Simulation summary

Crystal  Symmetry  Theory  V_zz(Sc) [×10²¹ V/m²]  Quadrupole asymmetry parameter for scandium  abs(C_Q) for Sc [MHz]  Highest ν_NQR(Sc) [MHz]  V_zz(Ti) [×10²¹ V/m²]  Quadrupole asymmetry parameter for titanium
Sc2TiZn3  P4/mmm  r2SCAN  -0.77  0.30  4.09  0.868  -0.92  0.78